We ran r2SCAN+U on RbNiAsF6 [P3] and found that its electron effective mass is 16.00 m_e.
When C34H44 [P-1, no. 2] is calculated with r2SCAN+rVV10 (remark: doubtful: the cell isn't fully relaxed), the electron effective mass is 4.48 m_e.
We ran r²SCAN on TbHoN2 [R-3m, no. 166] and found that its electron effective mass is 0.18 m_e.
When Ag2SnS2Te [Imm2, no. 44] is calculated with TASK, the electron effective mass is 0.15 m_e.
We ran r²SCAN on antiperovskite Li3HTe and found that its electron effective mass is 0.75 m_e.
When LiSrGdSe3 [C2/m, no. 12] is calculated with r2SCAN+rVV10, the electron effective mass is 0.42 m_e.
When BaLaNO [R3m, no. 160] (under biaxial strain of -0.8% in the (0001) plane) is calculated with GGA-PBEsol, the electron effective mass is 0.73 m_e.
When IrP3O9 [Cc, no. 9] is calculated with r²SCAN, the electron effective mass is 14.00 m_e.